1. Na2B12H12 (P21/c): DFT-r2SCAN position of the strongest infrared absorption band 2578 cm-1, intensity of the strongest IR band 874 km/mol, total IR intensity 4310 km/mol, highest polar longitudinal optical phonon frequency 2593 cm-1
2. Fe2C2N3H3F5 (C2/c): DFT-r2SCAN Fe-projected ⟨ω_ph⟩ 242 cm-1, C-projected ⟨ω_ph⟩ 893 cm-1, N-projected ⟨ω_ph⟩ 740 cm-1, H-projected ⟨ω_ph⟩ 1686 cm-1, F-projected ⟨ω_ph⟩ 260 cm-1